Formula & Space group & System & Method & Remark & Result \\
\hline
black dioptase (CuSiO$_{3}$) & R$\bar{3}$, #148 & - & r2SCAN meta-GGA & - & pressure coefficient dω/dp of the highest optical phonon 4.5 cm-1/GPa; mode Grüneisen parameter γ of the highest optical phonon 0.38; minimum mode Grüneisen parameter for frequencies at or above 50 cm-1 -2.9; modulus of volume elasticity 88 GPa \\
NiFe$_{13}$ & Amm2, #38 & -1.5% biaxial strain in the (100) plane & DFT (PBEsol) & doubtful & DOS within ~0.4 eV of E$_{F}$ 1.193 states/eV per atom; spin polarization P close to the Fermi level 5.48 %; highest spin moment of any atom 1.470 Bohr magnetons; E$_{strain}$ 9.457 meV/atom; average in-plane stress (tensile positive) -10.56 GPa \\